At the DFT (r2SCAN) level, fluorite-type lutetium dihydride (at 2 GPa) shows a density of states within about 0.2 eV of the Fermi level of 0.178 states/eV per atom, a mean Fermi velocity of 7.746 10⁵ m/s, a Drude plasma energy (mean over directions) of 5.318 eV and a resistivity times mean free path, ρλ (mean over directions) of 13.75 10⁻¹⁶ Ω m².
At the hybrid DFT (HSE06) level, NaScTi₂O₆ (space group R3) shows a calculated band gap of 5.2 eV.
According to PBE+U linear response, Monte Carlo, vanadium phosphorus trisulfide (VPS₃) (space group R-3) (transition: Néel) has a Néel temperature by linear response of 260 K.
According to hybrid DFT (HSE06), Cs₂SrMgBi₂ (space group P2₁/m) has a calculated band gap of 1.1 eV.
At the DFT (r2SCAN) level, Sr₂VO₄(OH) (space group P2₁/c) shows a calculated least direct gap of 4.25 eV.
At the rev-vdW-DF2 level, Ba₂HgTeF₄ (space group P3m1) shows a formation energy of -2.9 eV/atom.
At the r2SCAN+D4 level, YSI (space group Pmmn) shows a density of 3.95 g/cm³ and an energy above competing phases of -18 meV/atom. As measured, YSI (hexagonal) has a density of 4.03 g/cm³ (X-ray density).
According to DFT (LDA), MgZnSe₂ (space group P3m1) has an elastic Debye temperature of 252.3 K.
According to r2SCAN+U, KNa₂Ni₃O₆ (space group C2/m) has a calculated least direct gap of 1.02 eV.
According to DFT-PBEsol, Mo₂Al₃ (space group I4/mmm) has a volume of 15 Å³/atom.
At the PET-OMAD-S (machine-learned potential) level, Al₂PAs (space group I-42d) shows a shear modulus (Hill average) of 38.89 GPa, a Young's modulus (Hill average) of 99.63 GPa, an elastic constant C11 of 109.8 GPa, an elastic constant C12 of 58.16 GPa, an elastic constant C13 of 58.94 GPa and an elastic constant C33 of 111.0 GPa.
At the r2SCAN+D4 level, HSF (space group I-4) shows a magnetic moment of 0.0 μB/atom.